Calculated properties

SnScCsI6 (space group P312) | r²SCAN+rVV10 | mh (∥ ab) 5.5 m_e | mh* (∥ c) 20 m_e
AlGaZn4 (space group Pmmm) | DFT (r2SCAN) | Im ε_inter at ħω = 3 eV 10 | Im ε_inter at ħω = 5 eV 1.4
BiPtPd14 (space group Amm2) | DFT (r2SCAN) | EFG tensor eigenvalue Vzz for Bi 7.02 ×10²¹ V/m² | magnitude of the Bi quadrupole coupling constant 71.6 MHz | highest Bi NQR frequency 11.9 MHz
Sr3PbBr6Cl2 (space group C2/m) | r²SCAN+rVV10 shifted to the HSE06 gap | lowest photon energy with direct absorption coefficient α_dir ≥ 1 μm⁻¹ 4.82 eV | calculated offset of the absorption onset above the band gap 0.13 eV | lowest photon energy with direct absorption coefficient α_dir ≥ 10 μm⁻¹ 5.04 eV | linear absorption coefficient (direct transitions, 589 nm) 0.00 per μm | ideal solar cell efficiency for a 0.5 μm thick absorber with direct absorption only 0.0 %
Rh5Ni2V5 (space group C2/m) | DFT (r2SCAN) | total magnetic moment per atom 0.00 μB per atom
Sc2CI2 (space group P-3m1) | r²SCAN+rVV10 | electron effective mass m* 0.61 m_e
GaAuCu14 (space group Amm2) | DFT (r2SCAN) | copper 3d occupation number per atom 9.8 | occupied Cu 3d band centre relative to EF -3.01 eV | gold 5d occupation number per atom 9.7 | occupied Au 5d band centre relative to EF -5.79 eV | gallium 4s occupation number per atom 1.4 | occupied Ga 4s band centre relative to EF -7.39 eV
Zr2TeS3 (space group C2/m) | HSE06 with spin–orbit coupling | relaxation-time-normalized conductivity at 300 K (undoped, third-highest principal value) 0.00027 ×10¹⁸ per Ω m s | relaxation-time-normalized conductivity at 600 K (undoped, third-highest principal value) 0.021 ×10¹⁸ per Ω m s | relaxation-time-normalized conductivity at 900 K (undoped, third-highest principal value) 0.094 ×10¹⁸ per Ω m s
MgMnBr6 (space group P-31m) | r²SCAN+U+rVV10 | TC 37 K | magnetic transition temperature from mean-field theory (MFT) 49 K | Curie–Weiss θ 49 K | total magnon bandwidth W_mag 13 meV | quadratic spin-wave dispersion coefficient 61 meV Å² | exchange stiffness 0.32 pJ/m
Sn3Ge2C (space group I-4m2), -2% uniaxial strain along [001] | DFT-PBEsol | lowest zone-center optical phonon frequency (negative if imaginary) 42.85 1/cm
langasite-type NbGa3Sr3Si2O14 | DFT (r2SCAN) | Pugh's ratio B/G 2.08 | P-wave velocity VP 6.07 km s⁻¹ | transverse acoustic velocity 3.29 km s⁻¹ | average sound velocity 3.67 km s⁻¹ | T_Debye 462 K | minimum lattice thermal conductivity 1.3 W m-1 K-1
KPd2O3 (space group R-3m) | r²SCAN shifted to the HSE06 gap | static index of refraction (electronic only) 2.28 | ε_inf 5.20 | refractive index at a wavelength of 589 nm 2.58 | birefringence Δn at long wavelengths 0.465 | Δn(589 nm) 0.734 | lowest photon energy with direct absorption coefficient α_dir ≥ 1 μm⁻¹ 2.11 eV
UCePo4 (space group Imm2) | r²SCAN+rVV10 | electronic density of states N(EF) with SO coupling 0.67 per eV per atom
Cu3YBa2O7 (space group Pmmm), V_O[0] | DFT (r2SCAN) | vacancy-induced change in total magnetic moment 0.00 μB
Al3Ir2Ba2 (space group C2/m) | DFT (r2SCAN) | shear modulus μ 35.2 GPa | Young's modulus 91.1 GPa | Poisson coefficient 0.29 | density 7.50 g/cc | bulk modulus −V(∂P/∂V) 71.9 GPa | universal anisotropy index A^U 1.4
Ag5IrY6 (space group Cmmm) | DFT (r2SCAN) | bulk modulus B0 79 GPa
MgSiO3 post-perovskite | DFT (r2SCAN) | C44 79.3 GPa | C55 114 GPa | C66 79.2 GPa
PdTe (space group R-3m) | r²SCAN+rVV10 | shear modulus μ 16.8 GPa | Young's modulus 46.1 GPa | Poisson coefficient 0.38 | density 8.58 g/cc | bulk modulus −V(∂P/∂V) 58.2 GPa | universal anisotropy index A^U 1.5 [expt.: PdTe (kotulskite, nickeline type, P63/mmc): density = 9.18 g/cm³]
Li6NBr2Cl (space group I4/m) | DFT (r2SCAN) | ΔE_hull 27 meV atom⁻¹ | cohesive energy of the solid 3.10 eV/atom | density 2.51 g/cc
Sn2Sr6N (space group Fm-3m), (211) face | DFT (r2SCAN) | surface formation energy 0.67 J/m^2
La3RhAg (space group Cmcm) | DFT (r2SCAN) | La–Rh nearest-neighbor distance 2.73 angstrom | La–Ag nearest-neighbor distance 3.36 angstrom
Sc2PtAu (space group Amm2) | DFT (r2SCAN) | calculated band gap 0.00 eV
W2SeS3 (space group Pm), Nb_W, site 1a at 0 0 0, in the growth that favours it most | r²SCAN+rVV10 with HSE06 band edges | defect formation energy ΔHD,q (q = 0, EF = EV) 0.32 eV | defect formation energy ΔHD,q (q = -1, EF = EV) 0.41 eV
Mg3Sb (space group I4/mmm) | DFT (r2SCAN) | electronic density of states N(EF) with SO coupling 0.30 per eV per atom
LiSnSbCl6 (space group P312) | r²SCAN+rVV10 | chlorine 3p occupation number per atom 5.5 | occupied Cl 3p band centre relative to the VBM -3.07 eV
In2AlCrS6 (space group C2/c) | DFT (r2SCAN) | bulk modulus B0 74 GPa
Y2O2CN2 (space group P6_3/mmc) | DFT (r2SCAN) | frequency of the strongest IR mode 2134 1/cm | infrared intensity IIR of the strongest IR-active phonon 3488 km/mol | total integrated IR intensity 7647 km/mol | maximum polar LO phonon wavenumber 2229 1/cm
ZrTe4 (space group P4/mcc) | r²SCAN+rVV10 | pressure coefficient of the highest-frequency mode 4.1 cm-1/GPa | mode Grüneisen parameter γ(ω_max) 0.58 | minimum mode Grüneisen parameter for frequencies at or above 50 cm-1 -0.2 | elastic bulk modulus 31 GPa
Ti6Ba2O11N2 (space group Cm) | DFT (r2SCAN) | electron DOS effective mass 3.9 m_e | effective density of states in the conduction band at 300 K 1.9e+20 cm⁻³ | energy difference between the first and second conduction bands 0.15 eV | effective mass of holes 2.4 m_e | hole DOS mass mdh 9.1 m_e | effective valence band density of states (300 K) 6.9e+20 cm⁻³
Sr2TiO4(001)/MgO(100) interface | r²SCAN+rVV10 | work of separation (WoS) 0.62 J/m^2 | shortest interfacial contact distance 2.27 angstrom | interfacial dipole energy -1.00 eV
HfZr5C6 (space group C2/m), interstitial Al | DFT (r2SCAN) | binding energy for single-Al insertion -5.42 eV | insertion voltage for a single Al atom -1.81 V | relaxation volume Ω_rel of an interstitial aluminum atom 17.2 Å^3 | total magnetic moment of the cell with one extra Al atom relative to the pristine cell 0.00 μB
LiNaGeF6 (space group P312) | r²SCAN+rVV10 | density 3.46 g/cc | ΔE vs. competing phases 0 meV atom⁻¹ | cohesive energy of the solid 4.33 eV/atom